Crystal  Symmetry  Theory  Result
InBi<sub>3</sub>Te<sub>6</sub>  No. 12  r²SCAN+rVV10  volume of the conventional unit cell 1366 Å³; number of formula units Z 4
OsZrSb  No. 216  r²SCAN  unit-cell volume 255.6 Å³; number of atoms in the cell 12; volume per atom 21.30 Å³
WYB<sub>4</sub>  No. 65  r²SCAN+rVV10  volume of the unit cell 253.4 Å³; number of formula units Z 4
GaAuMg<sub>2</sub>  No. 123  r²SCAN  cell volume V 71.84 Å³; number of formula units Z 1; volume per atom 17.96 Å³
InAgO  P4/mmm  AM05  cell volume V (3 atoms) 51.31 Å³; volume per atom 17.10 Å³
HfSnN<sub>2</sub>  No. 46  PET-OMAD-S (machine-learned potential)  volume of the conventional unit cell (16 atoms) 265.7 Å³; volume per atom 16.61 Å³
Ca3SiO  Imma  HSE  conventional cell volume (Z = 4) 416.5 Å³; volume per atom 20.82 Å³
InGaPAs  R3m  LDA  volume of the unit cell (hexagonal axes) 285.4 Å³; number of atoms in the cell 12
GeNbAsO6  P312  SCAN  unit cell volume 110.1 Å³; number of atoms in the cell 9
GeSi3  R3m  Tersoff (force field)  unit cell volume (hexagonal axes) 990.9 Å³; number of formula units Z 12; volume per atom 20.64 Å³
Zr2Ga3Sn  Pmma  r²SCAN  unit cell volume 228.8 Å³; number of formula units Z 2
Al<sub>2</sub>RhRu<sub>2</sub>Ti  No. 65  MACE-MPA-0 (machine-learned potential)  cell volume V 166.8 Å³; number of atoms in the cell 12